DFT results

## monoclinic In3BAl2N6 in Cm, monoclinic
PET-OMAD-S (machine-learned potential) results
unit-cell volume (24 atoms): 287.6 Å³

## monoclinic Al2Se5 in C2/m, monoclinic
LDA results
unit-cell volume: 330.7 Å³
number of formula units Z: 2

## orthorhombic Mg2PSb3 in Cmc2_1, orthorhombic
HSE06 results
unit-cell volume: 744.0 Å³
number of atoms in the cell: 24
volume per atom: 31.00 Å³

## orthorhombic Ti3CoPd2Ge3 in Amm2, orthorhombic
MACE-MPA-0 (machine-learned potential) results
unit-cell volume: 271.5 Å³
number of atoms in the cell: 18

## monoclinic InAlNSb in Cm, monoclinic
PBEsol results
unit-cell volume (16 atoms): 312.7 Å³

## orthorhombic EuPtGe2 in Immm, orthorhombic
PBE+U results
unit-cell volume: 677.8 Å³
number of atoms in the cell: 32

## orthorhombic Mg2CdZnS4 in Pmn2_1, orthorhombic
r2SCAN results
unit-cell volume: 360.0 Å³
number of atoms in the cell: 16
volume per atom: 22.50 Å³

## monoclinic BiMgTiO5 in P2_1/c, monoclinic
r2SCAN results
unit-cell volume: 442.9 Å³
number of atoms in the cell: 32
volume per atom: 13.84 Å³

## orthorhombic In2AsSb in Pmn2_1, orthorhombic
r2SCAN results
unit-cell volume: 254.1 Å³
number of formula units Z: 2

## Ru2W3C2N3 in P-6m2
r2SCAN results
unit-cell volume (Z = 1): 101.8 Å³

## trigonal GeSi2 in P3m1, trigonal
GFN1-xTB (tight binding) results
unit-cell volume (6 atoms): 136.3 Å³

## tetragonal HgZnSe2 in I-42d, tetragonal
PBEsol results
unit-cell volume (16 atoms): 405.3 Å³
volume per atom: 25.33 Å³

## Sr2Pd3Ag4 in Fmmm
PBEsol results
unit-cell volume: 709.1 Å³
number of atoms in the cell: 36

## Li2SrPbSb2 in P-3m1
r2SCAN+D3(BJ) results
unit-cell volume: 157.1 Å³
number of formula units Z: 1

## GaTiW3Si8N16 in P-6m2
r2SCAN results
unit-cell volume (Z = 1): 345.7 Å³

## ZrTiO4 in I-4m2
PBEsol results
unit-cell volume: 153.3 Å³
number of atoms in the cell: 12
volume per atom: 12.77 Å³

## hexagonal Mg2RuAl in P6_3/mmc, hexagonal
PBEsol results
unit-cell volume: 138.9 Å³
number of atoms in the cell: 8

## tetragonal GeO2 in I4_1/amd, tetragonal
SevenNet-0+D3(BJ) (machine-learned potential) results
unit-cell volume (Z = 4): 127.0 Å³

## orthorhombic CsK3Mg4F12 in Cmcm, orthorhombic
r2SCAN+rVV10 results
unit-cell volume (80 atoms): 1063 Å³
volume per atom: 13.29 Å³

## Gd3TiO6 in P21/c
r2SCAN+U results
unit-cell volume (Z = 2): 266.4 Å³

## monoclinic ScMg2 in C2/m, monoclinic
r2SCAN results
unit-cell volume: 280.6 Å³
number of atoms in the cell: 12
volume per atom: 23.38 Å³

## ScNb3O9 in C2/c
PBE0 results
unit-cell volume (Z = 4): 978.6 Å³
volume per atom: 18.82 Å³

## Mo2GaC MAX phase in P63/mmc
PET-OMAD-S (machine-learned potential) results
unit-cell volume: 104.1 Å³
number of atoms in the cell: 8
volume per atom: 13.02 Å³

## tetragonal LaRuSn in P4/nmm, tetragonal
r2SCAN results
unit-cell volume: 151.9 Å³
number of atoms in the cell: 6
volume per atom: 25.32 Å³

## triclinic HfZrBr2Cl6 in P1, triclinic
LDA results
unit-cell volume: 261.4 Å³
number of atoms in the cell: 10
volume per atom: 26.14 Å³

## Zn3HgSe4 in Cm
HSE06 results
unit-cell volume: 394.6 Å³
number of atoms in the cell: 16

## tetragonal HfTiTa2Re4 in P4/mmm, tetragonal
r2SCAN results
unit-cell volume (8 atoms): 129.4 Å³
volume per atom: 16.18 Å³

## monoclinic GeOF2 in P2_1, monoclinic
r2SCAN+rVV10 results
unit-cell volume (Z = 4): 214.1 Å³

## Mo3As2P in P-62c
SCAN+rVV10 results
unit-cell volume (12 atoms): 183.1 Å³
volume per atom: 15.26 Å³

## tetragonal CaPbTi2O6 in P4mm, tetragonal
PBE results
unit-cell volume: 133.8 Å³
number of atoms in the cell: 10
volume per atom: 13.38 Å³

## trigonal GaSiO3 in P-31m, trigonal
BEEF-vdW results
unit-cell volume (10 atoms): 118.6 Å³

## tetragonal Ca2AsH in P4/mmm, tetragonal
PBEsol results
unit-cell volume: 84.87 Å³
number of formula units Z: 1
volume per atom: 21.22 Å³